DFT results

BeIn2SiN4 in I-42m was studied in HSE06, where its volume of the conventional unit cell equals 185.3 Å³ and its number of formula units Z equals 2.

Within r2SCAN+D3(BJ)-ATM, Sc3Ti3Ru2Al4 in No. 139 is found to have a conventional cell volume of 396.4 Å³, a number of atoms in the cell of 24 and a volume per atom of 16.52 Å³.

Nb2Se in No. 12 was studied in r2SCAN, where its cell volume V equals 1505 Å³ and its number of atoms in the cell equals 72.

Within r2SCAN, Mn6Sn2CN in No. 123 is found to have a conventional cell volume of 138.8 Å³ and a number of atoms in the cell of 10.